Simulation summary

Compound & Symmetry & Theory & Real part of the relative permittivity at 633 nm & Imaginary dielectric function ε$_{2}$(633 nm) \\
\hline
Pd$_{2}$AgB & R3m, rhombohedral & r²SCAN & -1.4 & 21 \\
NiSn$_{4}$ & Fddd, orthorhombic & r²SCAN & -7.7 & 35 \\
Ca$_{2}$Ni$_{4}$GaSn$_{3}$ & P$\bar{4}$m2, tetragonal & r²SCAN & -8.8 & 12 \\
CuTaS$_{2}$ & P6$_{3}$mc, hexagonal & r²SCAN & 14 & 16 \\
CuP$_{2}$ & Pna2$_{1}$, orthorhombic & r²SCAN & 0.43 & 10 \\
Mg$_{2}$Ti$_{2}$Pt$_{3}$ & R3m, rhombohedral & r²SCAN & -5.9 & 20 \\
Pt$_{4}$AgZn$_{8}$ & Pmm2, orthorhombic & r²SCAN & -10 & 15 \\
CaCo$_{3}$Ga$_{2}$ & P6/mmm, hexagonal & r²SCAN & -3.6 & 18 \\
YAu$_{2}$Zn & R$\bar{3}$m, rhombohedral & r²SCAN & -12 & 11 \\
Y4Au9Al13 & P-6m2 & r²SCAN & -2.4 & 14 \\
Ca$_{2}$Pd$_{2}$ZnAl & Ibam, orthorhombic & r²SCAN & -10 & 13 \\
NbNi4Al5 & P4/mmm & r²SCAN & -3.5 & 16 \\
Sc$_{3}$RuAu$_{2}$ & P4/mmm, tetragonal & r²SCAN & -1.3 & 12 \\
CaMg$_{6}$Ga & Amm2, orthorhombic & r²SCAN & -26 & 14 \\
Lu$_{2}$Pd$_{2}$In & P4/mbm, tetragonal & r²SCAN & -5.4 & 12 \\
SrPd$_{4}$Sn$_{6}$ & I$\bar{4}$2m, tetragonal & r²SCAN & -6.9 & 23 \\
Ca$_{8}$AuIn$_{2}$ & C2/m, monoclinic & r²SCAN & -6.8 & 11 \\
TiVMo6 & P4/mmm & r²SCAN & -2.4 & 30 \\
Ni3InN & Pm-3m & r²SCAN & 5.2 & 8.9 \\
La2ScZrO & P4/mmm & r²SCAN & -7.2 & 18 \\
Ca$_{2}$ZnGa & P4/mmm, tetragonal & r²SCAN & -7.6 & 12 \\
Ba$_{2}$Ga$_{7}$Ge & P$\bar{4}$m2, tetragonal & r²SCAN & 0.38 & 25 \\
Zr$_{8}$Bi & I4/mmm, tetragonal & r²SCAN & -3.1 & 24 \\
Y$_{2}$AgAu$_{6}$ & C2/m, monoclinic & r²SCAN & -3.8 & 14 \\